Simulation summary

formula & symmetry & functional & result \\
\hline
La6CoPtIn2 & P-1, triclinic & r2SCAN & In quadrupolar coupling magnitude 68.1 MHz; frequency of the uppermost In NQR line 11.1 MHz \\
La2Co2In & Cmmm, orthorhombic & r2SCAN & Co quadrupolar coupling magnitude 22.5 MHz; frequency of the uppermost Co NQR line 4.74 MHz; Vzz(In) -5.75 ×10²¹ V/m²; In quadrupolar asymmetry parameter ηQ 0.52; In quadrupolar coupling magnitude 107 MHz; frequency of the uppermost In NQR line 17.5 MHz \\
CrCoAs & P-62m, hexagonal & r2SCAN & Co quadrupolar coupling magnitude 16.3 MHz; frequency of the uppermost Co NQR line 3.42 MHz \\
Sc2CuN & Cmcm & r2SCAN & N quadrupolar coupling magnitude 0.254 MHz; frequency of the uppermost N NQR line 0.223 MHz \\